With rev-vdW-DF2, we obtain for trigonal PtSn₂VSe₈ [P3̄m1] a density of states within about 0.4 eV of the Fermi level of 0.378 states/eV per atom, a spin polarisation near the Fermi level of 53.04 % and a largest spin moment on one atom of 1.444 μB. With HSE, we obtain for rhombohedral Si₁₉Te₈ [R3c] a theoretical band gap of 1.41 eV. With r²SCAN, we obtain for tetragonal Ga₄Au₄La [P4₂/nmc] a states at the Fermi level per eV per atom of its element (La 5d) of 0.86, a states at the Fermi level per eV per atom of its element (La 4f) of 0.14, a states at the Fermi level per eV per atom of its element (Au 5d) of 0.10, a states at the Fermi level per eV per atom of its element (Ga 4s) of 0.067 and a states at the Fermi level per eV per atom of its element (Ga 4p) of 0.40. Calculations on orthorhombic Al₃Cu₂NiTi₂Sc [Amm2] with r²SCAN yield a unscreened plasma energy of free electrons of 2.90 eV, a least unscreened plasma energy over polarisations of 2.31 eV, a lowest plasmon of 15.71 eV, a plasmonic quality −ε1/ε2 at 633 nm of 0.09, a sunlight absorbed by an opaque piece of 43 % and a daylight through a 10 nm film of 26 %. With r²SCAN, we obtain for a random alloy of Cu0.333Ag2.667AsS4 [Pmn21] a mixing energy of 4.6 meV/atom, an interaction parameter of 0.124 eV per shared site, a density of 4.83 g/cm³ and a volume above Vegard's law of -0.2 %. Calculations on rhombohedral Sn₉Si [R3m] with MGGAC yield a density of states within about 0.2 eV of the Fermi level of 0.028 states/eV per atom. With r2SCAN+rVV10 with HSE06 band edges, we obtain for rhombohedral Sb₂Te₂Se(0001)/orthorhombic BiVO₄(010) a valence offset (film less substrate) of 3.01 eV and a conduction offset (film less substrate) of -0.338 eV. With HISS, we obtain for the (0001) hexagonal Pd₃V surface [P6₃/mmc] (8.8-Å-thick slab) (remark: doubtful: it includes the strain energy of another functional's geometry) a surface energy of 1.10 J/m2.